Calculated properties

| Crystal | Symmetry | Method | Remark | Bulk over shear modulus | Longitudinal sound speed [km/s] | Transverse sound speed [km/s] | Mean sound speed [km/s] | Debye temperature [K] | Minimum lattice thermal conductivity [W/(m K)] |
|---|---|---|---|---|---|---|---|---|---|
| SrRuPF | P4/nmm | r²SCAN | metallic, and in good metals electrons carry most of the heat | 1.88 | 5.32 | 2.96 | 3.30 | 379 | 0.93 |